First-principles data

- TaMnCoGa (F-43m): r2SCAN max. thickness-shear k² 0.4 %, thin-film piezo coefficient e31f (max.) 0.53 C/m2, (e_31,f²/ε)_max 0.56 GPa
- trigonal Sr₂Zn₂O₂SeS (P3m1, #156): r2SCAN max. thickness-shear k² 5.1 %, thin-film piezo coefficient e31f (max.) 0.55 C/m2, (e_31,f²/ε)_max 3.7 GPa
- tetragonal CdZnO₂ (P-4m2, #115): r2SCAN max. thickness-shear k² 22.1 %, thin-film piezo coefficient e31f (max.) 1.28 C/m2, (e_31,f²/ε)_max 15.0 GPa
- cubic C₃H₃MnNaO₆ (P2₁3, #198): r2SCAN+U+rVV10 and HSE06 max. thickness-shear k² 2.6 %, thin-film piezo coefficient e31f (max.) 0.11 C/m2, (e_31,f²/ε)_max 0.36 GPa
- ZrNbO4 (I41md): PBEsol+U max. thickness-shear k² 0.1 %, thin-film piezo coefficient e31f (max.) 0.26 C/m2, (e_31,f²/ε)_max 0.2 GPa
- rhombohedral CaSc₂ZrO₆ (R3, #146): r2SCAN max. thickness-shear k² 1.2 %, thin-film piezo coefficient e31f (max.) 0.41 C/m2, (e_31,f²/ε)_max 1.1 GPa